Simulation summary

At the r2SCAN+U level, monoclinic TaVO4 in P2/c, no. 13 shows a calculated direct band gap of 1.57 eV and a bandgap calculated with spin–orbit coupling (SOC) of 1.52 eV.
According to r2SCAN+U, VO2(M1) in P21/c, no. 14 has a calculated direct band gap of 0.71 eV.
At the HSE06 hybrid DFT level, monoclinic C10H18O6Zn in P21/c, no. 14 shows a calculated direct band gap of 4.28 eV and a bandgap calculated with spin–orbit coupling (SOC) of 4.18 eV.
According to HSE06 hybrid DFT, tetragonal KTlVCl4 in I4mm, no. 107 has a calculated direct band gap of 3.82 eV and a bandgap calculated with spin–orbit coupling (SOC) of 3.56 eV.
At the HSE06 hybrid DFT level, rhombohedral ordered Mg0.5Hg0.5O in R-3m, no. 166 shows a calculated direct band gap of 3.68 eV and a bandgap calculated with spin–orbit coupling (SOC) of 3.10 eV.
According to HSE06 hybrid DFT, monoclinic Ba2SrTaO6 in C2/m, no. 12 has a calculated direct band gap of 0.39 eV.
At the HSE06 hybrid DFT level, huntite-type NdAl3(BO3)4 (remark: 4f levels left out) shows a calculated direct band gap of 7.23 eV.
According to HSE06 hybrid DFT, rhombohedral FeTi3(PO4)6 in R3, no. 146 has a calculated direct band gap of 0.79 eV.
According to HSE06 hybrid DFT, K2WSe4 in Pnma has a calculated direct band gap of 1.82 eV.
According to HSE06 hybrid DFT, stannite Cu2MnSnSe4 has a calculated direct band gap of 0.86 eV. When Cu2MnSnSe4 (kesterite, I-4) is measured, the band gap is 0.88 eV (direct).
At the HSE06 hybrid DFT level, orthorhombic LiOH·H2O in Ama2, no. 40 shows a calculated direct band gap of 6.73 eV.
According to HSE06 hybrid DFT, Fr3PuF7 in Cm has a calculated direct band gap of 3.95 eV.
At the HSE06 hybrid DFT level, orthorhombic LiAgCuBr4 in Imma, no. 74 shows a calculated direct band gap of 1.43 eV.
At the HSE06 hybrid DFT level, monoclinic ZrSnGe2O7 in C2, no. 5 shows a calculated direct band gap of 4.16 eV, a bandgap calculated with spin–orbit coupling (SOC) of 4.07 eV and a calculated direct band gap with SOC of 4.13 eV.
According to r2SCAN meta-GGA, cubic KCaCoH6 in F-43m, no. 216 has a calculated direct band gap of 2.42 eV.
According to r2SCAN meta-GGA, MgZn4(Se2O4)(Se2O5)2(SeO3)2 in P1 has a calculated direct band gap of 2.41 eV.